DFT results

| Compound | Space group | Method | Stiffness matrix element C46 [GPa] |
|---|---|---|---|
| SnLa₃O₃ | C2/m, monoclinic | DFT (r2SCAN) | 1.1 |